{"formula": "Cu2Pt3Sr", "sg": "P6/mmm", "xc": "LAK", "unit-cell volume [Å³]": 109.4, "number of atoms in the cell": 6, "volume per atom [Å³]": 18.23}
{"formula": "TaBaO3", "sg": "Pm-3m", "xc": "GGA-PBEsol", "unit-cell volume [Å³]": 68.08, "number of atoms in the cell": 5}
{"formula": "Cu2InAlS4", "sg": "I-42m", "xc": "GGA-PBEsol", "unit-cell volume [Å³]": 309.0, "number of atoms in the cell": 16, "volume per atom [Å³]": 19.31}
{"formula": "Cu2Cs2SSe", "sg": "Amm2", "xc": "r²SCAN", "unit-cell volume [Å³]": 423.6, "number of formula units Z": 2}
{"formula": "Nb3Ba2KO9", "sg": "P-3m1", "xc": "WC", "unit-cell volume (Z = 1) [Å³]": 200.5}
{"formula": "olivine dicobalt silicate", "xc": "RPBE", "unit-cell volume (28 atoms) [Å³]": 310.5}
{"formula": "Zn3Rh2La", "sg": "P6/mmm", "xc": "GGA-PBEsol", "unit-cell volume [Å³]": 102.1, "number of formula units Z": 1, "volume per atom [Å³]": 17.02}
{"formula": "Ga2MgBiO6", "sg": "C2/c", "xc": "r²SCAN", "unit-cell volume (40 atoms) [Å³]": 500.0}
{"formula": "Ru2SrP2", "sg": "I4/mmm", "xc": "r2SCAN+rVV10", "unit-cell volume [Å³]": 181.5, "number of atoms in the cell": 10}
{"formula": "AlNi2Ga", "sg": "Fm-3m", "xc": "LDA", "unit-cell volume [Å³]": 182.0, "number of atoms in the cell": 16}
{"formula": "PtRh", "sg": "P4/nmm", "xc": "PET-MAD-S 1.6 (machine-learned potential)", "unit-cell volume (Z = 2) [Å³]": 58.34, "volume per atom [Å³]": 14.58}
{"formula": "Na2K3Cl5", "sg": "Immm", "xc": "GGA-PBEsol", "unit-cell volume [Å³]": 536.1, "number of formula units Z": 2}